First-principles data

## W3Mo2Ru [P4/mmm]
r2SCAN results
ρ_0λ along c: 13.93 10⁻¹⁶ Ω m²

## IrO2 [P4_2/mnm], uniaxial [001] strain of +1.5%
r2SCAN results
ρ_0λ along c: 15.55 10⁻¹⁶ Ω m²
strain energy E_s: 3.984 meV/atom
σ_uniaxial (tensile > 0): 8.045 GPa

## WCoGe [P6_3mc], in the unit cell of NbCoGe
PBEsol results
ρ_0λ along c: 8.227 10⁻¹⁶ Ω m²

## Sc2ZnAl3 [R-3m]
PBEsol results
ρ_0λ along c: 9.950 10⁻¹⁶ Ω m²
polycrystalline Poisson's ratio ν (Hill average): 0.199
v_L (polycrystal): 7.003 km s⁻¹
polycrystalline shear wave velocity: 4.292 km s⁻¹
Θ_D (elastic): 545.3 K